First-principles data

DFT-r2SCAN predicts that F replacing O neighboring Mo replacing In (FO–MoIn) in bixbyite In2O3 (Ia-3, #206) has a lowest energy found at a separation of 4.78 Å relative to the nearest-neighbor pair (charge state +4) of -0.29 eV and a lowest energy found at a separation of 4.98 Å relative to the nearest-neighbor pair (charge state +4) of -0.36 eV.

DFT-r2SCAN gives C replacing S neighboring Se replacing S (CS–SeS) in 2H-MoS2 (P63/mmc, #194) (remark: C_S–Se_S(-2) has its parts in two layers) a lowest energy found at a separation of 4.44 Å relative to the nearest-neighbor pair (charge state -2) of 0.06 eV and a lowest energy found at a separation of 4.77 Å relative to the nearest-neighbor pair (charge state -2) of 0.01 eV.

DFT-r2SCAN gives Al on Zr's site next to Ta on Zr's site in monoclinic ZrO2 (P21/c) a lowest energy found at a separation of 4.56 Å relative to the nearest-neighbor pair (charge state 0) of 0.22 eV.

DFT-r2SCAN gives F replacing O neighboring F replacing O (FO–FO) in hexagonal GeO2 a lowest energy found at a separation of 3.93 Å relative to the nearest-neighbor pair (charge state +2) of 0.16 eV.

DFT-r2SCAN predicts that F replacing O neighboring a Ti vacancy defect (FO–VTi) in anatase TiO2 (I41/amd, #141) has a lowest energy found at a separation of 3.87 Å relative to the nearest-neighbor pair (charge state -3) of 0.49 eV, a lowest energy found at a separation of 4.24 Å relative to the nearest-neighbor pair (charge state -3) of 0.59 eV and a lowest energy found at a separation of 4.27 Å relative to the nearest-neighbor pair (charge state -3) of 0.29 eV.

DFT-r2SCAN predicts that Ga on Si's site next to Sb on Si's site in zinc-blende SiGe (F-43m) (an ordered alloy) has a lowest energy found at a separation of 5.55 Å relative to the nearest-neighbor pair (charge state 0) of 0.07 eV.

DFT-r2SCAN gives Be on Al's site next to Zn on Al's site in wurtzite AlN (P63mc) a lowest energy found at a separation of 4.37 Å relative to the nearest-neighbor pair (charge state -2) of -0.17 eV.

DFT-r2SCAN predicts that F replacing O neighboring Si replacing Ga (FO–SiGa) in InGaZnO4 (P2/m, #10) (alloy with ordered site occupancy) has a lowest energy found at a separation of 3.79 Å relative to the nearest-neighbor pair (charge state +2) of 0.07 eV, a lowest energy found at a separation of 3.92 Å relative to the nearest-neighbor pair (charge state +2) of 0.05 eV and a lowest energy found at a separation of 3.94 Å relative to the nearest-neighbor pair (charge state +2) of 0.18 eV.

DFT-r2SCAN gives substitutional Ge neighboring substitutional Se (GeSi–SeSi) in diamond cubic Si a lowest energy found at a separation of 3.85 Å relative to the nearest-neighbor pair (charge state +2) of 0.07 eV, a lowest energy found at a separation of 4.52 Å relative to the nearest-neighbor pair (charge state +2) of 0.07 eV and a lowest energy found at a separation of 5.45 Å relative to the nearest-neighbor pair (charge state +2) of 0.07 eV.

DFT-r2SCAN gives N replacing O neighboring N replacing O (NO–NO) in theta-Al2O3 a lowest energy found at a separation of 3.98 Å relative to the nearest-neighbor pair (charge state -2) of -0.22 eV.

DFT-r2SCAN predicts that Al replacing Zn neighboring S replacing O (AlZn–SO) in wurtzite ZnO (P63mc, #186) has a lowest energy found at a separation of 3.23 Å relative to the nearest-neighbor pair (charge state +1) of -0.40 eV, a lowest energy found at a separation of 3.79 Å relative to the nearest-neighbor pair (charge state +1) of -0.53 eV and a lowest energy found at a separation of 4.57 Å relative to the nearest-neighbor pair (charge state +1) of -0.57 eV.

DFT-r2SCAN predicts that Sc replacing Ga neighboring Si replacing Ga (ScGa–SiGa) in alpha-GaN has a lowest energy found at a separation of 4.5 Å relative to the nearest-neighbor pair (charge state +1) of 0.09 eV.

DFT-r2SCAN predicts that substitutional S neighboring substitutional Si (SC–SiC) in cubic diamond (C) has a lowest energy found at a separation of 2.52 Å relative to the nearest-neighbor pair (charge state +2) of -0.68 eV, a lowest energy found at a separation of 2.95 Å relative to the nearest-neighbor pair (charge state +2) of -0.61 eV and a lowest energy found at a separation of 3.56 Å relative to the nearest-neighbor pair (charge state +2) of -0.54 eV.